crystal  symmetry  functional  remark  high-frequency dielectric constant ε∞  real part of the refractive index  birefringence  R (below Eg)  electronic polarizability volume [Å³ per formula unit]  ωLO,max [cm-1]
AgFeCr2O8  P-3m1, #164  r2SCAN+U and HSE06  has imaginary modes  4.53  2.13  0.246  0.130  21.2  1039